Calculated properties

## Tb<sub>2</sub>FeIr<sub>5</sub>B<sub>2</sub> in P4/mbm, #127
PBE results
unit cell volume: 291.0 Å³
number of formula units Z: 2
volume per atom: 14.55 Å³

## Cu3Au-type AuAg<sub>3</sub>
EAM (force field) results
volume of the conventional unit cell: 67.25 Å³
number of atoms in the cell: 4
volume per atom: 16.81 Å³

## Ti<sub>3</sub>Te in Pm-3n, #223
PET-OMAD-S (machine-learned potential) results
cell volume V (8 atoms): 135.3 Å³

## C4H5BrN2O in P-1
r²SCAN+D4 results
volume of the unit cell: 285.0 Å³
number of formula units Z: 2

## TbPtBi in F-43m
r²SCAN results
unit cell volume (12 atoms): 303.4 Å³

## SnPb3 in I-42d
HSE06 results
unit cell volume (Z = 4): 495.4 Å³
volume per atom: 30.96 Å³

## MgZrPdZn in F-43m, #216
r²SCAN+SOC results
volume of the conventional unit cell: 276.7 Å³
number of atoms in the cell: 16
volume per atom: 17.29 Å³

## CsCl-type ScRh
r²SCAN results
unit cell volume: 33.04 Å³
number of formula units Z: 1

## BaRuRhP<sub>2</sub> in I-4m2, #119
PBEsol results
conventional cell volume (Z = 2): 193.0 Å³
volume per atom: 19.30 Å³

## NbIr in P2/m, #10
r²SCAN results
volume of the conventional unit cell: 95.41 Å³
number of atoms in the cell: 6
volume per atom: 15.90 Å³

## Hf2Ni2GaBi in P-4m2
HSE06 results
cell volume V (6 atoms): 108.4 Å³
volume per atom: 18.07 Å³

## In<sub>3</sub>GaSe<sub>3</sub>S in P3m1, #156
PBE+D3(BJ) results
volume of the conventional unit cell: 217.9 Å³
number of formula units Z: 1
volume per atom: 27.24 Å³